ZnInGaSe2S2 (P1) was studied in r²SCAN, where its index of refraction (polarization at polar angle 79° from z, azimuth 173° from x) equals 2.439, its index of refraction (polarization at polar angle 73° from z, azimuth 80° from x) equals 2.457 and its index of refraction (polarization at polar angle 20° from z, azimuth −65° from x) equals 2.472.
Within r²SCAN, BaAl4S7 (Pmn21) is found to have a refractive index for polarisation parallel to the a-axis of 2.134, a refractive index for light polarized along the b axis of 2.129 and an index of refraction for c-polarized light of 2.134.
Within r²SCAN, Ca2WO5 (C2, #5) is found to have a refractive index for light polarized along the b axis of 1.811, an index of refraction (polarization at polar angle 37° from z, azimuth 0° from x) of 1.836 and an index of refraction (polarization at polar angle 53° from z, azimuth 180° from x) of 1.903.
defect chalcopyrite HgAl2Te4 was studied in r²SCAN, where its refractive index n⊥ for polarisation normal to c equals 2.900 and its index of refraction for c-polarized light equals 2.833.
Within r²SCAN, BaMg2BiSb (P3m1, #156) is found to have a refractive index n⊥ for polarisation normal to c of 3.094 and an index of refraction for c-polarized light of 3.098.
AgP3Se6 (C2) was studied in r2SCAN and r2SCAN+rVV10, where its index of refraction (polarization at polar angle 1° from z, azimuth 0° from x) equals 2.526, its refractive index for light polarized along the b axis equals 3.403 and its index of refraction (polarization at polar angle 89° from z, azimuth 180° from x) equals 3.504.
Ag2InAlTe4 (I-4, #82) was studied in r2SCAN and r2SCAN+rVV10, where its refractive index n⊥ for polarisation normal to c equals 2.924 and its index of refraction for c-polarized light equals 2.925.